{"formula": "Sc5Ge4", "sg": "Cmce", "xc": "DFT-r2SCAN", "plasma energy ħω_p (r2SCAN) [eV]": 2.64, "300 K resistivity of 8-nm-wide square nanowires calculated with the r²SCAN functional [micro-ohm cm]": 55.3, "Ziman resistivity ρe-ph at T = 77 K (r²SCAN) [micro-ohm cm]": 6.96, "Drude momentum relaxation time at T = 300 K calculated with r²SCAN [fs]": 13.8, "temperature coefficient of resistivity (TCR) due to electron-phonon scattering at 300 K, calculated with r2SCAN [% per K]": 0.371, "ratio of the resistivity along the least conductive direction to that along the most conductive": 4.62}